Simulation summary

| Compound | Symmetry | Theory | Result |
|---|---|---|---|
| intermetallic Ti₅ZnIn₄ | P4/mmm, #123 | r2SCAN | G 63.8 GPa; Young's modulus of elasticity 158 GPa; negative ratio of transverse to axial strain 0.24; density 6.92 g/cm³; bulk modulus 101 GPa; elastic anisotropy index Aᵁ 0.35 |
| calcium bismuth fluoride (CaBi₂F₈) | I4/mmm, #139 | r2SCAN | G 24.3 GPa; Young's modulus of elasticity 64.9 GPa; negative ratio of transverse to axial strain 0.34; density 5.85 g/cm³; bulk modulus 66.2 GPa; elastic anisotropy index Aᵁ 1.1 |
| BaCdGa4O8 | Imm2 | r2SCAN | G 40 GPa; Young's modulus of elasticity 107 GPa |
| UFeAl2 | Cmcm | r2SCAN | G 56 GPa; Young's modulus of elasticity 143 GPa |
| copper beryllium tin selenide (Cu₂BeSnSe₄) | I4̄, #82 | r²SCAN+rVV10 | G 31 GPa; Young's modulus of elasticity 81 GPa |
| KEuCr2O8 | C2/m | r2SCAN | G 11.2 GPa; Young's modulus of elasticity 28.4 GPa; negative ratio of transverse to axial strain 0.26; density 3.35 g/cm³; bulk modulus 15.3 GPa; elastic anisotropy index Aᵁ 2.1 |
| La4PtSe3 | Cmmm | r²SCAN+rVV10 | G 32.3 GPa; Young's modulus of elasticity 84.0 GPa; negative ratio of transverse to axial strain 0.30; density 7.26 g/cm³; bulk modulus 70.4 GPa; elastic anisotropy index Aᵁ 0.77 |
| magnesium niobium nitride (MgNb₄N₄) | R3̄m, #166 | r2SCAN | G 148 GPa; Young's modulus of elasticity 374 GPa |
| intermetallic Sr₂Zn₇Ga | P4̄m2, #115 | r2SCAN | G 27.3 GPa; Young's modulus of elasticity 70.5 GPa; negative ratio of transverse to axial strain 0.29; density 5.83 g/cm³; bulk modulus 56.5 GPa; elastic anisotropy index Aᵁ 0.69 |
| LaCo2Ge2 | I4/mmm | r2SCAN | G 65 GPa; Young's modulus of elasticity 161 GPa |
| zinc titanium tin oxide (ZnTi₂Sn₂O₇) | C2/c, #15 | r²SCAN+rVV10 | G 17.4 GPa; Young's modulus of elasticity 44.4 GPa; negative ratio of transverse to axial strain 0.28; density 4.51 g/cm³; bulk modulus 30.3 GPa; elastic anisotropy index Aᵁ 1.3 |
| KAgF3 | Pnma | r2SCAN | G 14.8 GPa; Young's modulus of elasticity 40.4 GPa; negative ratio of transverse to axial strain 0.36; density 4.21 g/cm³; bulk modulus 47.4 GPa; elastic anisotropy index Aᵁ 0.94 |
| cobalt ludwigite (BCo₃O₅) | - | r²SCAN+U | G 77.4 GPa; Young's modulus of elasticity 204 GPa; negative ratio of transverse to axial strain 0.32; density 5.36 g/cm³; bulk modulus 186 GPa; elastic anisotropy index Aᵁ 1.0 |
| intermetallic MgNiRuIn | F4̄3m, #216 | r2SCAN | G 71.5 GPa; Young's modulus of elasticity 184 GPa; negative ratio of transverse to axial strain 0.28; density 8.26 g/cm³; bulk modulus 141 GPa; elastic anisotropy index Aᵁ 0.66 |
| intermetallic YScCu₃ | Cmcm, #63 | r2SCAN | G 21.4 GPa; Young's modulus of elasticity 59.3 GPa; negative ratio of transverse to axial strain 0.39; density 5.99 g/cm³; bulk modulus 85.2 GPa; elastic anisotropy index Aᵁ 0.41 |
| BrCl₅Cs₂Pt | I4mm, #107 | r²SCAN+rVV10 | G 9.1 GPa; Young's modulus of elasticity 22.9 GPa; negative ratio of transverse to axial strain 0.26; density 4.47 g/cm³; bulk modulus 15.9 GPa; elastic anisotropy index Aᵁ 0.41 |
| Ca5Zn6 | Cmmm | r2SCAN | G 14.8 GPa; Young's modulus of elasticity 39.2 GPa; negative ratio of transverse to axial strain 0.32; density 3.59 g/cm³; bulk modulus 35.2 GPa; elastic anisotropy index Aᵁ 1.3 |
| lanthanum tungsten oxide (La₅W₂O₁₂) | C2/m, #12 | r²SCAN+U | G 60.2 GPa; Young's modulus of elasticity 159 GPa; negative ratio of transverse to axial strain 0.32; density 7.13 g/cm³; bulk modulus 150 GPa; elastic anisotropy index Aᵁ 0.24 |
| fergusonite LaNbO₄ | - | r2SCAN | G 39 GPa; Young's modulus of elasticity 104 GPa |
| Zn2SnO4 | P4122 | r2SCAN | G 65 GPa; Young's modulus of elasticity 172 GPa |
| intermetallic Pt₅Al | Cmmm, #65 | r2SCAN | G 79.2 GPa; Young's modulus of elasticity 215 GPa; negative ratio of transverse to axial strain 0.36; density 18.6 g/cm³; bulk modulus 253 GPa; elastic anisotropy index Aᵁ 0.43 |
| CsGdTe4 | P4/nbm | r²SCAN+rVV10 | G 17.9 GPa; Young's modulus of elasticity 44.9 GPa; negative ratio of transverse to axial strain 0.25; density 5.96 g/cm³; bulk modulus 29.2 GPa; elastic anisotropy index Aᵁ 1.2 |
| intermetallic HfNiGa₂ | Cmcm, #63 | r2SCAN | G 78.8 GPa; Young's modulus of elasticity 201 GPa; negative ratio of transverse to axial strain 0.28; density 10.4 g/cm³; bulk modulus 151 GPa; elastic anisotropy index Aᵁ 0.66 |
| intermetallic Ru₅Ir₄ | R3̄m, #166 | r2SCAN | G 223 GPa; Young's modulus of elasticity 553 GPa |
| intermetallic Ca₇Mg | I4/mmm, #139 | r2SCAN | G 9.8 GPa; Young's modulus of elasticity 25.1 GPa; negative ratio of transverse to axial strain 0.28; density 1.59 g/cm³; bulk modulus 19.0 GPa; elastic anisotropy index Aᵁ 3.8 |
| calcium palladium germanide (CaPd₄Ge₂) | P4₂/mnm, #136 | r2SCAN | G 39.1 GPa; Young's modulus of elasticity 107 GPa; negative ratio of transverse to axial strain 0.36; density 8.44 g/cm³; bulk modulus 129 GPa; elastic anisotropy index Aᵁ 0.57 |
| Y10Sn4C3 | I4/mmm | r2SCAN | G 54.3 GPa; Young's modulus of elasticity 133 GPa; negative ratio of transverse to axial strain 0.22; density 5.58 g/cm³; bulk modulus 79.0 GPa; elastic anisotropy index Aᵁ 0.28 |
| intermetallic Ba₃Ag₄Al₇ | C2/m, #12 | r2SCAN | G 22.6 GPa; Young's modulus of elasticity 56.9 GPa; negative ratio of transverse to axial strain 0.26; density 4.96 g/cm³; bulk modulus 36.6 GPa; elastic anisotropy index Aᵁ 1.4 |
| Ca3AgGa3 | C2/m | r2SCAN | G 21.5 GPa; Young's modulus of elasticity 55.9 GPa; negative ratio of transverse to axial strain 0.30; density 4.24 g/cm³; bulk modulus 47.0 GPa; elastic anisotropy index Aᵁ 0.65 |
| intermetallic FeCoSn₄ | I422, #97 | r2SCAN | G 52.2 GPa; Young's modulus of elasticity 129 GPa; negative ratio of transverse to axial strain 0.24; density 8.58 g/cm³; bulk modulus 81.7 GPa; elastic anisotropy index Aᵁ 0.34 |
| Bi₂O₈SiTe | P1̄, #2 | r²SCAN+rVV10 | G 85 GPa; Young's modulus of elasticity 212 GPa |
| tantalum molybdenum oxide (Ta₂MoO₆) | P3̄1m, #162 | r²SCAN+U | G 93.3 GPa; Young's modulus of elasticity 241 GPa; negative ratio of transverse to axial strain 0.29; density 8.58 g/cm³; bulk modulus 182 GPa; elastic anisotropy index Aᵁ 0.55 |